- NbNi4Rh (F-43m): DFT (r2SCAN) states at the Fermi level per eV per atom of its element (Nb 4d) 0.58, states at the Fermi level per eV per atom of its element (Ni 3d) 0.52, states at the Fermi level per eV per atom of its element (Rh 4d) 0.71
- monoclinic Na2SrCeCl8 (P2/m, monoclinic): r²SCAN+rVV10 nearest neighbours (Ce–Cl) 2.62 Å, nearest neighbours (Na–Cl) 2.68 Å, nearest neighbours (Sr–Cl) 2.76 Å
- CrB(111) (Cmcm)/GaP(110) (F-43m): r²SCAN+rVV10 with HSE06 band edges (remark: this method failed a lab check: a barrier's change between two metals on one substrate) electron barrier 0.88 eV, hole barrier 1.34 eV
- Ni6GaAl2 (P-3m1): DFT (r2SCAN) colour CIELAB (L*) 79, colour CIELAB (a*) 1, colour CIELAB (b*) 8, colour CIELAB (C*) 8
- KNa7Pt8As8S16 (P1), (10-1) surface, against: InP: band alignment in G0W0 (on r²SCAN's bands) (remark: a learned potential puts a cut that couldn't be used 0.08 J/m² lower) surface ionisation energy by G0W0 6.25 eV, surface electron affinity by G0W0 3.50 eV, barrier for electrons from InP by G0W0 1.03 eV, barrier for holes from InP by G0W0 0.27 eV, limiting barrier from InP by G0W0 0.27 eV
- ζ-Ti4N3: DFT (r2SCAN) states at the Fermi level 0.50 per eV per atom
- triclinic C24H28Co2 (P-1, triclinic): r²SCAN+rVV10 net moment 0.0 μB per atom
- AcMg3Bi3 (R-3): r²SCAN+rVV10 energy above hull 0.0 meV/atom, cohesive energy 3.02 eV/atom, density 6.54 g/cm³, formation energy with spin-orbit coupling -0.577 eV/atom
- cubic UGe3 (Pm-3m, cubic): DFT (LDA) density of states within about 0.4 eV of the Fermi level 1.114 states/eV per atom
- hexagonal Ca3In (P63/mmc, hexagonal): DFT (r2SCAN) bulk modulus 28 GPa
- orthorhombic BeAg2I2Br2 (Fmm2, orthorhombic): DFT (PBEsol) mean electron mass 0.26 electron masses
- orthorhombic Ba3VBS7 (Pnma, orthorhombic): r²SCAN+rVV10 energy above hull 0.0 meV/atom, cohesive energy 5.00 eV/atom, density 3.75 g/cm³